Compound & Symmetry & Method & Remark & Result \\
\hline
CuSeF & C2/m, monoclinic & r²SCAN+rVV10 & - & d ln M/d ln V 3.13; K 36.9 GPa \\
Sr$_6$NiRu$_2$O$_{12}$ & C2/m, monoclinic & r²SCAN+U & - & electron effective mass m$_e$* along the b direction 18 m_e; m$_e$* (23° from [101]) 48 m_e \\
Li$_2$Sr$_3$In & P$\bar{3}$m1, trigonal & r²SCAN & - & V$_{zz}$ at the In nucleus 2.11 ×10²¹ V/m²; quadrupole asymmetry parameter for indium 0.00; size of the In NMR quadrupolar coupling C$_Q$ 39.4 MHz; highest nuclear quadrupole resonance frequency of indium 6.56 MHz \\
Zr2ZnAs & P21/m & r²SCAN & - & average Bader volume per Zr atom 16.0 Å3; average Bader volume per Zn atom 19.1 Å3; average Bader volume per As atom 23.1 Å3 \\
Ru$_3$Sn$_2$Si & Cmmm, orthorhombic & r²SCAN & - & formation energy -0.16 eV atom⁻¹ \\
Sc$_3$ZrN$_4$ & I4/mmm, tetragonal & r²SCAN & - & r2SCAN square-wire resistivity ρ (w = 8 nm, T = 300 K, any SOC correction included) 24.7 μΩ cm; r2SCAN Drude scattering time τ of electrons at 300 K, including any SOC correction 17.4 fs; resistivity due to phonon scattering at 77 K, calculated with Ziman's formula 0.37 μΩ cm; r2SCAN plasma energy including any spin-orbit correction 5.06 eV; temperature coefficient of the phonon-limited resistivity at 300 K (r2SCAN, with any spin-orbit correction) 0.528 % per K; resistivity anisotropy ρ$_{max}$/ρ$_{min}$ (r2SCAN, with any spin-orbit correction) 1.06 \\
a-Sn$_{27.8}$Mg$_{5.8}$Zn$_{2.5}$O$_{63.9}$ & - & r²SCAN+rVV10 & a learned potential made the glass & density 6.118 g cm⁻³; tensile modulus 124.007 GPa; mean coordination of the cations 5.642; average bond length 2.064 Å; formation energy E$_f$ -1.872 eV atom⁻¹ \\
Y$_2$Pd$_4$Al$_3$ & Cmce, orthorhombic & r²SCAN & - & yttrium 4d density of states at the Fermi energy per eV per yttrium atom 0.78; palladium 4d density of states at the Fermi energy per eV per palladium atom 0.21; aluminum 3p density of states at the Fermi energy per eV per aluminum atom 0.46 \\
LiZnPS$_4$ & I$\bar{4}$, tetragonal & r²SCAN & - & F$_{vib}$ including zero-point energy at 50 K 50 meV atom⁻¹; F$_{vib}$ including zero-point energy at 100 K 47 meV atom⁻¹; F$_{vib}$ including zero-point energy at 200 K 33 meV atom⁻¹; F$_{vib}$ including zero-point energy at 298 K 11 meV atom⁻¹; F$_{vib}$ including zero-point energy at 600 K -98 meV atom⁻¹; F$_{vib}$ including zero-point energy at 1000 K -299 meV atom⁻¹ \\
NaHgCdF$_6$ & Pc, monoclinic & r²SCAN & - & ΔE to next VB (same spin) 0.00 eV \\
YFe$_2$P$_2$ & I4/mmm, tetragonal & r²SCAN+rVV10 & - & volume 13.6 Å3/atom \\
BaZnAlF$_7$ & P2$_1$/c, monoclinic & r²SCAN & - & highest polar longitudinal optical phonon frequency 676 1/cm \\